We ran DFT-r2SCAN on CaCd2 intermetallic [Imma, no. 74] and found that its product of resistivity and electron mean free path along the least favourable axis is 16.2 ×10⁻¹⁶ Ω m².
We ran HSE06+D3 on a nanosheet of aluminium thiophosphate [C2/m, no. 12] (1 monolayer) and found that its energy of cleavage is 0.2 J/m2.
When the cation-ordered wurtzite Zn3WN4 (001) surface (terminated by 3 N over Zn3W, from the bulk band edges) is calculated with DFT-HSE06, the E_vac − E_CBM is 3.2 eV.
We ran r2SCAN+rVV10 on YAuF6 [P4/mnc] and found that its calculated bandgap is 2.8 eV.